Calculated properties

LuO4Y in Cm | r2SCAN meta-GGA | shear modulus: 68.5 GPa | elastic modulus: 181 GPa | Poisson ratio: 0.32 | theoretical density: 7.26 g/cc | bulk modulus: 164 GPa | A^U: 1.1
BeHg3Te4 in I-42m, (001) face, against: water | band alignment (HSE06, as a correction to r2SCAN+rVV10) | limiting overpotential available for splitting neutral water on the most stable crystal face at the HSE06 level: -0.24 eV
CaLa8Sc7O24 in P-1, (20-3) surface | r2SCAN meta-GGA | surface energy σ: 1.08 J m⁻²
cubic Ba2O6TaY, mobile electrons | r2SCAN + spin-orbit coupling | maximum PF/τ at 300 K: 20 ×10¹⁰ W/(m K² s) | maximum PF/τ at 600 K: 56 ×10¹⁰ W/(m K² s) | maximum PF/τ at 900 K: 91 ×10¹⁰ W/(m K² s)
TiNi4P2 in P42/mnm, As substituting for P, 1 in 8 | BEEF-vdW | N(E) within ~0.4 eV of EF: 0.808 states/eV per atom
W5Si3(100)/SiC(100) (F-43m) | r2SCAN+rVV10 | shortest interatomic distance across the interface: 1.83 Å | interface dipole potential step ΔV: -1.33 eV
CCrGaMn in P-6m2 | r2SCAN meta-GGA | cell volume per atom: 11.7 Å³/atom
AgIn7Rb2 in P4mm, (101) face | r2SCAN meta-GGA | surface energy σ: 0.46 J m⁻²